Crystal	Symmetry	Theory	Remark	Net magnetic moment [μB/formula unit]
Ni3 O8	R-3	vdW-DF2	-	3.91
Br2 C4 Cs2 N4 Ni1 Pd1	I4/mmm	PBEsol+SOC	another spin order may be lower	2.00
B4 Cr2 Mn1	Immm	r2SCAN	other calculations of this phase find no net moment	3.50
Ca2 Cu1 N2	I4/mmm	r2SCAN	the magnetic order is undecided	0.97
PdSiSe	P213	r2SCAN+rVV10	-	0.00
Pt1 Si1 Sm1	I41md	r2SCAN	other calculations of this phase find no net moment	5.54
Co5 Fe2 Ge1	Pbam	r2SCAN	doubtful: it relaxed to a cell whose proportions differ from the given one's by over 8%	13.74
Ag1 Sc1 Se2	P-3m1	HSE06+D3	-	0.00